Computed values

When BaHgGa₂Al (space group I4̄m2) is calculated with r2SCAN, the cell volume is 236.1 Å³, the number of atoms in the cell is 10 and the volume per atom is 23.61 Å³.
When CaPbTi₂O₆ (space group P4mm) is calculated with PBE, the cell volume (Z = 1) is 134.3 Å³.
We ran r2SCAN on UNi₂P₂ (space group I4/mmm) and found that its unit cell volume is 143.4 Å³ and its number of formula units Z is 2.
We ran r²SCAN+U on Ti₃W₂O₁₀ (space group P2₁/c) and found that its conventional cell volume (Z = 2) is 328.5 Å³ and its volume per atom is 10.95 Å³.
When Hf3Zr2N4 (space group C2/m) is calculated with r2SCAN, the unit-cell volume is 234.7 Å³, the number of atoms in the cell is 18 and the volume per atom is 13.04 Å³.
We ran SCAN+rVV10 on CdGe₂SeTe₂ (space group P3m1) and found that its cell volume (Z = 1) is 151.7 Å³.
We ran PBEsol on CdH4O2Br2 (space group C2/m) and found that its cell volume is 309.5 Å³ and its number of atoms in the cell is 18.
We ran PET-OMat-S (machine-learned potential) on Cd₂TeSe (space group C2/m) and found that its conventional cell volume is 428.6 Å³ and its number of formula units Z is 4.
We ran r²SCAN+rVV10 on NaTiNSe (space group Pmmn) and found that its unit cell volume (Z = 2) is 128.1 Å³.
When Ta3Nb3Br16 (space group Cm) is calculated with rev-vdW-DF2, the unit cell volume is 1132 Å³ and the number of atoms in the cell is 44.
We ran r2SCAN on NaDyW2O8 (space group I-4) and found that its volume of the conventional unit cell is 301.9 Å³ and its number of formula units Z is 2.
We ran PBEsol on In2Ga2PSbN2 (space group Pm) and found that its unit-cell volume is 151.6 Å³ and its number of atoms in the cell is 8.
We ran r²SCAN+rVV10 on Rb₃Se₂S (space group P6̄2m) and found that its cell volume V is 439.4 Å³ and its number of formula units Z is 2.
When GdPt₂B (space group P6₂22) is calculated with r2SCAN, the unit cell volume is 198.5 Å³ and the number of atoms in the cell is 12.
We ran MACE-MPA-0 (machine-learned potential) on MgSn₂As₂ (space group C2/m) and found that its conventional cell volume (10 atoms) is 245.9 Å³.
When CdZn3S4 (space group P3m1) is calculated with PBEsol, the unit cell volume is 164.1 Å³ and the number of atoms in the cell is 8.
When LaPtAg₂ (space group Cmcm) is calculated with r2SCAN, the unit-cell volume (Z = 4) is 347.8 Å³ and the volume per atom is 21.74 Å³.
When Y₂GaAl₅ (space group Amm2) is calculated with r2SCAN, the volume of the conventional unit cell is 312.3 Å³ and the number of formula units Z is 2.
We ran PBE on LiSr₂AlSi₂ (space group P4̄m2) and found that its volume of the unit cell (Z = 1) is 142.0 Å³ and its volume per atom is 23.66 Å³.
We ran r2SCAN on LiMnS₂ (space group C2/m) and found that its volume of the unit cell is 129.4 Å³ and its number of formula units Z is 2.
When NbVSi₄ (space group P6₄22) is calculated with r2SCAN, the unit cell volume is 245.2 Å³ and the number of formula units Z is 3.
When Sc2GeO5 (space group C2/c) is calculated with r²SCAN+rVV10, the unit-cell volume is 1210 Å³ and the number of formula units Z is 12.
When KFeCr2O8 (space group C2/m) is calculated with r²SCAN+U, the unit cell volume (24 atoms) is 363.6 Å³.
When WTi₂S₆ (space group P6̄m2) is calculated with BEEF-vdW, the cell volume V is 186.1 Å³ and the number of formula units Z is 1.